First-principles data

Formula  Space group  Method  Elastic stiffness constant C11 [GPa]  Elastic stiffness constant C12 [GPa]  Elastic stiffness constant C13 [GPa]  Elastic stiffness constant C33 [GPa]  Elastic stiffness constant C44 [GPa]  Elastic stiffness constant C66 [GPa]
CrNb4Si3  I4/mcm  r²SCAN  355  122  92.3  364  90.6  141